First-principles data

Compound; Symmetry; Functional; Result
SnI2Cl4; C222, orthorhombic; PBE; "cell volume V 725.1 Å³; number of atoms in the cell 14"
Ge3Si2; R3m, rhombohedral; GFN1-xTB (tight binding); "volume of the unit cell (hexagonal axes) 701.9 Å³; number of formula units Z 6"
Zn2(SeO3)F2; Pnma, orthorhombic; HSE06; "unit cell volume 393.0 Å³; number of formula units Z 4"
CdZnO2; I-42d, tetragonal; HSE06; "cell volume 222.9 Å³; number of formula units Z 4"